Calculated properties

Formula & Symmetry & Functional & Result \\
\hline
tetragonal YAu$_{2}$Si$_{2}$ & I4/mmm, tetragonal & DFT-r2SCAN & 4d orbital population per Y atom (occupied states) 2.2; occupied Y 4d band center relative to the Fermi level -3.03 eV; 5d orbital population per Au atom (occupied states) 9.6; occupied Au 5d band center relative to the Fermi level -5.91 eV; 3p orbital population per Si atom (occupied states) 3.2; occupied Si 3p band center relative to the Fermi level -4.40 eV \\
hexagonal LaPt$_{6}$Ge$_{3}$Si & P$\bar{6}$m2, hexagonal & DFT-r2SCAN & 4s orbital population per Ge atom (occupied states) 1.4; occupied Ge 4s band center relative to the Fermi level -9.82 eV; 4p orbital population per Ge atom (occupied states) 2.7; occupied Ge 4p band center relative to the Fermi level -4.76 eV; 3p orbital population per Si atom (occupied states) 2.9; occupied Si 3p band center relative to the Fermi level -5.43 eV \\
cubic Na$_{6}$CdBr$_{2}$Cl$_{6}$ & Fm$\bar{3}$m, cubic & r2SCAN+rVV10 & 4d orbital population per Cd atom (occupied states) 10; occupied Cd 4d band center relative to the valence band maximum -6.14 eV; 4p orbital population per Br atom (occupied states) 5.7; occupied Br 4p band center relative to the valence band maximum -0.79 eV; 3p orbital population per Cl atom (occupied states) 5.7; occupied Cl 3p band center relative to the valence band maximum -1.04 eV \\
trigonal La$_{3}$In$_{2}$Sn & P$\bar{3}$m1, trigonal & DFT-r2SCAN & 5p orbital population per In atom (occupied states) 1.9; occupied In 5p band center relative to the Fermi level -1.75 eV; 5s orbital population per Sn atom (occupied states) 1.4; occupied Sn 5s band center relative to the Fermi level -7.25 eV; 5p orbital population per Sn atom (occupied states) 2.7; occupied Sn 5p band center relative to the Fermi level -1.90 eV \\
NiCo8S8 & Fm-3m & DFT-r2SCAN & 3d orbital population per Ni atom (occupied states) 8.7; occupied Ni 3d band center relative to the Fermi level -2.39 eV; 3d orbital population per Co atom (occupied states) 7.9; occupied Co 3d band center relative to the Fermi level -2.27 eV; 3p orbital population per S atom (occupied states) 4.5; occupied S 3p band center relative to the Fermi level -5.70 eV \\
rhombohedral Nb$_{3}$Mo$_{4}$ & R$\bar{3}$, rhombohedral & DFT-r2SCAN & 4d orbital population per Nb atom (occupied states) 4.2; occupied Nb 4d band center relative to the Fermi level -2.20 eV; 4d orbital population per Mo atom (occupied states) 5.2; occupied Mo 4d band center relative to the Fermi level -2.18 eV \\
rhombohedral barium hexafluorostannate & R-3, No. 148 & DFT-r2SCAN & 2p orbital population per F atom (occupied states) 5.7; occupied F 2p band center relative to the valence band maximum -1.14 eV \\
GeS & P21/m & r2SCAN+rVV10 & 4s orbital population per Ge atom (occupied states) 1.7; occupied Ge 4s band center relative to the valence band maximum -7.74 eV; 4p orbital population per Ge atom (occupied states) 2.1; 3p orbital population per S atom (occupied states) 4.4; occupied S 3p band center relative to the valence band maximum -3.87 eV \\
rhombohedral Cu$_{3}$ZnGe & R$\bar{3}$m, rhombohedral & DFT-r2SCAN & 4p orbital population per Ge atom (occupied states) 3.2; occupied Ge 4p band center relative to the Fermi level -3.77 eV \\
monoclinic Ra$_{5}$SrS$_{6}$ & C2/m, monoclinic & r2SCAN+rVV10 & 3p orbital population per S atom (occupied states) 5.5; occupied S 3p band center relative to the valence band maximum -0.70 eV \\